DFT results

| Crystal | Symmetry | Case | Theory | Result |
|---|---|---|---|---|
| LiAl2PS2 | I-4m2, tetragonal | - | first-order quasi-harmonic phonons in HSE06 (with r²SCAN's k-mesh correction) | coefficient of linear thermal expansion α_L at room temperature, averaged over directions (HSE06 hybrid functional) 7.2 10⁻⁶/K; linear expansion coefficient α averaged over 300–1000 K with the HSE06 hybrid functional 8.9 10⁻⁶/K; thermodynamic Grüneisen parameter at room temperature calculated with the HSE06 hybrid functional 0.72; rate of pressure rise with temperature at constant volume (HSE06, 300 K) 1.23 MPa/K; HSE06-calculated bulk modulus in the Reuss approximation at room temperature 56.1 GPa; specific heat at constant pressure at room temperature calculated with HSE06 125.4 J/(mol K) |
| ScMg3 | Fm-3m | - | r2SCAN meta-GGA | energy above the convex hull 0.0 meV atom⁻¹; crystal binding energy relative to isolated atoms 2.32 eV/atom; total density of states (TDOS) at E_F 0.52 per eV per atom; bare Sommerfeld coefficient 4.92 mJ/(mol K²); ρ_calc 2.18 g/cm^3 |
| Ag3TaTe4 | P-43m, cubic | - | r²SCAN+rVV10 | phonon contribution to the entropy (T = 50 K) 77.6 J/(mol K); phonon contribution to the entropy (T = 100 K) 166.4 J/(mol K); phonon contribution to the entropy (T = 200 K) 287.2 J/(mol K); phonon contribution to the entropy (T = 298 K) 363.2 J/(mol K); phonon contribution to the entropy (T = 600 K) 500.8 J/(mol K); phonon contribution to the entropy (T = 1000 K) 601.6 J/(mol K) |
| BiFe(BO3)2 | R-3, rhombohedral | - | r²SCAN+U | Cv (T = 50 K) 27 J/(mol K); Cv (T = 100 K) 71 J/(mol K); Cv (T = 200 K) 129 J/(mol K); Cv (T = 298 K) 163 J/(mol K); Cv (T = 600 K) 214 J/(mol K); Cv (T = 1000 K) 234 J/(mol K) |
| NdAgAs2 | Pnma | - | r2SCAN meta-GGA | energy above the convex hull 0.0 meV atom⁻¹; total density of states (TDOS) at E_F 0.12 per eV per atom; bare Sommerfeld coefficient 1.12 mJ/(mol K²); ρ_calc 7.61 g/cm^3 |
| Cs2KAs | P6_3/mmc, hexagonal | - | r²SCAN+rVV10 | Cv (T = 50 K) 70.4 J/(mol K); Cv (T = 100 K) 90.4 J/(mol K); Cv (T = 200 K) 97.2 J/(mol K); Cv (T = 298 K) 98.8 J/(mol K); Cv (T = 600 K) 99.6 J/(mol K); Cv (T = 1000 K) 99.6 J/(mol K) |
| Y12Co5Sn | Immm, orthorhombic | - | r2SCAN meta-GGA | energy above the convex hull 0.0 meV atom⁻¹; crystal binding energy relative to isolated atoms 4.45 eV/atom; total density of states (TDOS) at E_F 0.49 per eV per atom; bare Sommerfeld coefficient 20.7 mJ/(mol K²); ρ_calc 5.50 g/cm^3; spin-orbit-corrected formation energy per atom -0.206 eV/atom |
| BaAg3Ga2 | C2/m, monoclinic | - | r2SCAN meta-GGA | energy above the convex hull 58 meV atom⁻¹; crystal binding energy relative to isolated atoms 2.96 eV/atom; total density of states (TDOS) at E_F 0.49 per eV per atom; bare Sommerfeld coefficient 6.96 mJ/(mol K²); ρ_calc 7.31 g/cm^3 |
| K6Pb2O5 | P-1 | - | r2SCAN meta-GGA | phonon contribution to the entropy (T = 50 K) 61 J/(mol K); phonon contribution to the entropy (T = 100 K) 162 J/(mol K); phonon contribution to the entropy (T = 200 K) 324 J/(mol K); phonon contribution to the entropy (T = 298 K) 437 J/(mol K); phonon contribution to the entropy (T = 600 K) 653 J/(mol K); phonon contribution to the entropy (T = 1000 K) 815 J/(mol K) |
| La2AuIn2 | C2/m, monoclinic | - | r2SCAN meta-GGA | energy above the convex hull 49 meV atom⁻¹; crystal binding energy relative to isolated atoms 3.96 eV/atom; total density of states (TDOS) at E_F 0.73 per eV per atom; bare Sommerfeld coefficient 8.55 mJ/(mol K²); ρ_calc 8.17 g/cm^3; spin-orbit-corrected formation energy per atom -0.758 eV/atom |
| Sn2Sb2Te5 | P-3m1, trigonal | - | r²SCAN+rVV10 | phonon contribution to the entropy (T = 50 K) 89.1 J/(mol K); phonon contribution to the entropy (T = 100 K) 207.9 J/(mol K); phonon contribution to the entropy (T = 200 K) 352.8 J/(mol K); phonon contribution to the entropy (T = 298 K) 441.0 J/(mol K); phonon contribution to the entropy (T = 600 K) 596.7 J/(mol K); phonon contribution to the entropy (T = 1000 K) 711.0 J/(mol K) |
| Rh2PtNiAl4 | R-3m, rhombohedral | shear strain of +3% between the [1-100] and [0001] directions | PBEsol+DMFT | coefficient of the T-linear term in the electronic heat capacity 10.640 mJ/(mol K²) |